First-principles data

ordered Cs0.5K0.5C [Pnma, no. 62] by DFT (r2SCAN) -> ΔE(VB1–VB2) 0.00 eV
Br10Cs4Sn3 [I4/mmm, no. 139] by r2SCAN+rVV10 -> ΔE(VB1–VB2) 0.43 eV